At the DFT (r2SCAN) level, ZrTi3N [Pm-3m, no. 221] shows a volume of the conventional unit cell (Z = 1) of 76.15 Å³ and a volume per atom of 15.23 Å³.
According to TM, BaIrSiO6 [P312, no. 149] has a volume of the conventional unit cell of 125.1 Å³, a number of atoms in the cell of 9 and a volume per atom of 13.90 Å³.
According to DFT (PBEsol), Mg2TiAu2Ga2 [R-3m, no. 166] has a volume of the conventional unit cell (hexagonal axes, Z = 3) of 371.0 Å³ and a volume per atom of 17.67 Å³.
According to r²SCAN+U, Sc2CrMoN4 [Cc, no. 9] has a volume of the conventional unit cell of 339.2 Å³ and a number of formula units Z of 4.
At the PET-OMAD-S (machine-learned potential) level, Hf2ZrTiO8 [P-42m, no. 111] shows a volume of the conventional unit cell of 127.3 Å³ and a number of formula units Z of 1.
According to SevenNet-0 (machine-learned potential), HfZr2N3 [P-3m1, no. 164] has a volume of the conventional unit cell (Z = 2) of 145.2 Å³ and a volume per atom of 12.10 Å³.
At the HSE06+D3 level, GeSi5 [Cmc21] shows a volume of the conventional unit cell (24 atoms) of 478.3 Å³ and a volume per atom of 19.93 Å³.
At the r²SCAN+rVV10 level, BaAg4TeSe2 [Cmcm] shows a volume of the conventional unit cell of 800.6 Å³ and a number of formula units Z of 4.
According to LAK, Ag5Sn [Cmmm, no. 65] has a volume of the conventional unit cell (12 atoms) of 244.1 Å³ and a volume per atom of 20.34 Å³.
According to DFT (PBE), TlBiTe2 [R-3m, no. 166] has a volume of the conventional unit cell (hexagonal axes, 12 atoms) of 435.5 Å³.
According to r²SCAN+U, 6H-B phase of Ba3NiSb2O9 has a volume of the conventional unit cell (Z = 2) of 418.5 Å³ and a volume per atom of 13.95 Å³.
According to DFT (r2SCAN), Rb2ZrF6 [P-3m1, no. 164] has a volume of the conventional unit cell of 155.0 Å³ and a number of formula units Z of 1.
According to LAK, gamma′-Ni3Al [Pm-3m, no. 221] has a volume of the conventional unit cell (4 atoms) of 46.04 Å³.
At the DFT (PBEsol) level, Sn2HfRuO6 [Fm-3m, no. 225] shows a volume of the conventional unit cell of 512.5 Å³ and a number of atoms in the cell of 40.
At the DFT (r2SCAN) level, Zr2Ga [I4/mcm, no. 140] shows a volume of the conventional unit cell (Z = 4) of 243.8 Å³.
According to HISS, PdPtAg2 [F222, no. 22] has a volume of the conventional unit cell (16 atoms) of 259.0 Å³.
According to r²SCAN+rVV10, In3Te [I4/mmm, no. 139] has a volume of the conventional unit cell of 456.2 Å³ and a number of formula units Z of 4.
According to vdW-DF-cx, Cs2Hg6S7 [P4_2nm, no. 102] has a volume of the conventional unit cell of 815.4 Å³, a number of atoms in the cell of 30 and a volume per atom of 27.18 Å³.
At the vdW-DF2 level, delafossite LaCuO2 shows a volume of the conventional unit cell (hexagonal axes) of 232.8 Å³ and a number of atoms in the cell of 12.
According to SevenNet-0 (machine-learned potential), HfV2Rh9 [P-3m1] has a volume of the conventional unit cell of 172.5 Å³ and a number of formula units Z of 1.
At the DFT (PBEsol) level, ThGe [Fm-3m] shows a volume of the conventional unit cell (Z = 4) of 217.4 Å³.
At the hybrid DFT (HSE06) level, PtHg4Cu3 [Pmmm, no. 47] shows a volume of the conventional unit cell of 134.7 Å³, a number of formula units Z of 1 and a volume per atom of 16.84 Å³.
At the r²SCANh level, AlB2-type NbB2 [P6/mmm] shows a volume of the conventional unit cell of 27.48 Å³, a number of formula units Z of 1 and a volume per atom of 9.160 Å³.
At the rVV10 level, FeOBr [P2/c] shows a volume of the conventional unit cell of 107.6 Å³ and a number of atoms in the cell of 6.